We ran HSE on BaSiTe3 in C2/m and found that its unit cell volume is 730.2 Å³ and its number of atoms in the cell is 20.

We ran AM05 on antiperovskite PbCa3O in Pm-3m and found that its unit-cell volume (Z = 1) is 111.5 Å³ and its volume per atom is 22.30 Å³.